First-principles data

According to r²SCAN, tetragonal Ti2CoB2 (P4/mbm) has an ε_2^inter(3 eV) of 18 and an ε_2^inter(5 eV) of 11.

According to r²SCAN, monoclinic Hf2Ti3TaN6 (C2/m) has an ε_2^inter(3 eV) of 2.6 and an ε_2^inter(5 eV) of 4.6.

According to r²SCAN, hexagonal YRh2Cu3 (P6/mmm) has an ε_2^inter(3 eV) of 14 and an ε_2^inter(5 eV) of 6.2.

According to r²SCAN, cubic Gd3GaO (Pm-3m) has an ε_2^inter(0.5 eV) of 37, an ε_2^inter(0.75 eV) of 31, an ε_2^inter(1 eV) of 25, an ε_2^inter(1.25 eV) of 25, an ε_2^inter(1.5 eV) of 30 and an ε_2^inter(2 eV) of 22.

At the r²SCAN level, Ti2NbSnN (Cmcm) shows an ε_2^inter(0.5 eV) of 48, an ε_2^inter(0.75 eV) of 46, an ε_2^inter(1 eV) of 37, an ε_2^inter(1.25 eV) of 34, an ε_2^inter(1.5 eV) of 25 and an ε_2^inter(2 eV) of 17.

At the r²SCAN level, trigonal CaMg3Zn8 (P3m1) shows an ε_2^inter(0.5 eV) of 127, an ε_2^inter(0.75 eV) of 96, an ε_2^inter(1 eV) of 58, an ε_2^inter(1.25 eV) of 52, an ε_2^inter(1.5 eV) of 42 and an ε_2^inter(2 eV) of 28.

At the r²SCAN level, Pd2AuBi (P4/mmm) shows an ε_2^inter(3 eV) of 12 and an ε_2^inter(5 eV) of 6.8.

At the r²SCAN level, orthorhombic In5Bi (Cmmm) shows an ε_2^inter(0.5 eV) of 213, an ε_2^inter(0.75 eV) of 107, an ε_2^inter(1 eV) of 66, an ε_2^inter(1.25 eV) of 44, an ε_2^inter(1.5 eV) of 34 and an ε_2^inter(2 eV) of 23.

At the r²SCAN level, SrNi2P4 (I4/mmm) shows an ε_2^inter(0.5 eV) of 27, an ε_2^inter(0.75 eV) of 16, an ε_2^inter(1 eV) of 8.4, an ε_2^inter(1.25 eV) of 9.8, an ε_2^inter(1.5 eV) of 8.8 and an ε_2^inter(2 eV) of 14.

At the r2SCAN+rVV10 level, trigonal Pd2IrTe6 (P-31m) shows an ε_2^inter(0.5 eV) of 66, an ε_2^inter(0.75 eV) of 49, an ε_2^inter(1 eV) of 39, an ε_2^inter(1.25 eV) of 33, an ε_2^inter(1.5 eV) of 25 and an ε_2^inter(2 eV) of 21.

At the r2SCAN+rVV10 level, tetragonal Sc4SnTe3 (I4/mmm) shows an ε_2^inter(3 eV) of 8.7 and an ε_2^inter(5 eV) of 7.9.

According to r2SCAN+rVV10, LaAgBi2 (P4/nmm) has an ε_2^inter(3 eV) of 15 and an ε_2^inter(5 eV) of 7.1.

At the r²SCAN level, tetragonal Sc2IrAu (P4/mmm) shows an ε_2^inter(0.5 eV) of 41, an ε_2^inter(0.75 eV) of 30, an ε_2^inter(1 eV) of 31, an ε_2^inter(1.25 eV) of 22, an ε_2^inter(1.5 eV) of 12 and an ε_2^inter(2 eV) of 8.6.

At the r²SCAN level, monoclinic Sc3Rh2Si4 (C2/m) shows an ε_2^inter(0.5 eV) of 54, an ε_2^inter(0.75 eV) of 37, an ε_2^inter(1 eV) of 29, an ε_2^inter(1.25 eV) of 25, an ε_2^inter(1.5 eV) of 20 and an ε_2^inter(2 eV) of 19.

According to r²SCAN, Li3DySb2 (P-3m1) has an ε_2^inter(3 eV) of 13 and an ε_2^inter(5 eV) of 11.

At the r²SCAN level, YScFe4 (F-43m) shows an ε_2^inter(3 eV) of 14 and an ε_2^inter(5 eV) of 6.8.

At the r²SCAN level, tetragonal Mg2Rh4Zn2B (I4/mmm) shows an ε_2^inter(3 eV) of 13 and an ε_2^inter(5 eV) of 6.1.

At the r2SCAN+rVV10 level, monoclinic Sn6TeSe2S3 (C2/m) shows an ε_2^inter(0.5 eV) of 5.0, an ε_2^inter(0.75 eV) of 8.7, an ε_2^inter(1 eV) of 11, an ε_2^inter(1.25 eV) of 14, an ε_2^inter(1.5 eV) of 20 and an ε_2^inter(2 eV) of 27.

At the r²SCAN level, orthorhombic CaPt2Si (Pnma) shows an ε_2^inter(3 eV) of 11 and an ε_2^inter(5 eV) of 6.0.

At the r²SCAN level, orthorhombic Cu5AgZn2 (Amm2) shows an ε_2^inter(0.5 eV) of 16, an ε_2^inter(0.75 eV) of 8.8, an ε_2^inter(1 eV) of 16, an ε_2^inter(1.25 eV) of 33, an ε_2^inter(1.5 eV) of 14 and an ε_2^inter(2 eV) of 6.1.

According to r²SCAN, tetragonal MnCoRh4Ga2 (P4/mmm) has an ε_2^inter(3 eV) of 16 and an ε_2^inter(5 eV) of 6.6.

According to r²SCAN, monoclinic Sc3Ir7Si4 (C2/m) has an ε_2^inter(3 eV) of 16 and an ε_2^inter(5 eV) of 9.0.

At the r²SCAN level, tetragonal Sc3RuAl2 (P4/mmm) shows an ε_2^inter(0.5 eV) of 18, an ε_2^inter(0.75 eV) of 14, an ε_2^inter(1 eV) of 16, an ε_2^inter(1.25 eV) of 19, an ε_2^inter(1.5 eV) of 24 and an ε_2^inter(2 eV) of 29.

According to r²SCAN, tetragonal HfNb2Sn (P4/mmm) has an ε_2^inter(3 eV) of 17 and an ε_2^inter(5 eV) of 7.4.

According to r²SCAN, Pd6Ge2S (P-62m) has an ε_2^inter(3 eV) of 10 and an ε_2^inter(5 eV) of 6.8.

At the r²SCAN level, tetragonal Sr2InGa2 (P4/mbm) shows an ε_2^inter(0.5 eV) of 45, an ε_2^inter(0.75 eV) of 20, an ε_2^inter(1 eV) of 25, an ε_2^inter(1.25 eV) of 25, an ε_2^inter(1.5 eV) of 22 and an ε_2^inter(2 eV) of 14.

According to r²SCAN, Nb4GeB (P4/mcc) has an ε_2^inter(3 eV) of 19 and an ε_2^inter(5 eV) of 13.

At the r²SCAN level, Ca2La3Rh2 (C2/m) shows an ε_2^inter(3 eV) of 11 and an ε_2^inter(5 eV) of 5.5.

According to r2SCAN+rVV10, Y4SnTe2Se (P2/m) has an ε_2^inter(0.5 eV) of 16, an ε_2^inter(0.75 eV) of 11, an ε_2^inter(1 eV) of 6.9, an ε_2^inter(1.25 eV) of 6.2, an ε_2^inter(1.5 eV) of 6.3 and an ε_2^inter(2 eV) of 7.3.

At the r²SCAN level, orthorhombic NiZnGa (Amm2) shows an ε_2^inter(0.5 eV) of 32, an ε_2^inter(0.75 eV) of 15, an ε_2^inter(1 eV) of 15, an ε_2^inter(1.25 eV) of 16, an ε_2^inter(1.5 eV) of 12 and an ε_2^inter(2 eV) of 8.1.

According to r²SCAN, monoclinic La2Ni2Ge2C (C2/m) has an ε_2^inter(3 eV) of 11 and an ε_2^inter(5 eV) of 8.4.

According to r²SCAN, orthorhombic Ta2VB4 (Immm) has an ε_2^inter(3 eV) of 15 and an ε_2^inter(5 eV) of 10.